DFT results

Cd6Nd in P4/mmm was studied in r²SCAN, where its unit cell volume equals 172.3 Å³, its number of atoms in the cell equals 7 and its volume per atom equals 24.62 Å³.
Within DFT-LDA, tantalum pentoxide in I4/mmm is found to have a volume of the unit cell of 258.0 Å³ and a number of atoms in the cell of 14.
FeLa2C2 in C2/m was studied in r²SCAN, where its unit cell volume equals 364.6 Å³ and its number of formula units Z equals 4.
tungsten mononitride in Pnma was studied in GGA-PBEsol, where its unit cell volume equals 79.61 Å³ and its number of atoms in the cell equals 8.